Calculated properties

phonons alone in PBEsol, at 300 K, with spin-orbit coupling run on Na2TaWO6 (space group R-3) finished: resistivity due to phonon scattering at 300 K, calculated with spin-orbit interaction = 12.72 μΩ·cm, electron mean free path λ at 300 K (with SOC) = 16.7 nm